In3ScO6 (R3) | DFT-PBE | unit cell volume (hexagonal axes) 394.0 Å³ | number of formula units Z 3
SnWS₂Se₂ (C2/m) | r2SCAN+rVV10 | unit cell volume (12 atoms) 277.9 Å³
YScZr₆Cu₄ (I4mm) | hybrid DFT (HSE06) | volume of the conventional unit cell 482.5 Å³ | number of formula units Z 2
HfS (P6₃/mmc) | DFT (r2SCAN) | unit-cell volume 67.80 Å³ | number of atoms in the cell 4 | volume per atom 16.95 Å³
HP3-SiS₂ | DFT (r2SCAN) | cell volume 267.7 Å³ | number of atoms in the cell 12 | volume per atom 22.31 Å³
CsGeSb (P3m1) | DFT-PBEsol | unit cell volume (3 atoms) 104.6 Å³ | volume per atom 34.87 Å³
GaInAlN₃ (P4mm) | DFT-PBEsol | cell volume V 130.8 Å³ | number of atoms in the cell 12 | volume per atom 10.90 Å³
MgRhZn (Pm) | DFT-PBEsol | unit cell volume 88.20 Å³ | number of atoms in the cell 6